Simulation summary

Task: estimate the DFT-r2SCAN result for Zr2Pd5Pt (space group Pbam).
Answer: calculated energy gap including spin-orbit interaction 0.00 eV

Q: What does DFT-HSE06 give for the iridium palladium antimonide IrPdSb (space group P4/nmm, #129)?
A: The calculated energy gap including spin-orbit interaction is 0.00 eV.